Computed values

Crystal & Space group & Functional & Result \\
\hline
Na$_2$Fe$_2$Cl$_7$ & P2$_1$ & r2SCAN+U+rVV10 & volume of the unit cell 585.6 Å³; number of atoms in the cell 22; volume per atom 26.62 Å³ \\
SrZrN$_2$ & R$\bar{3}$m & rev-vdW-DF2 & unit cell volume (hexagonal axes) 176.7 Å³; number of atoms in the cell 12 \\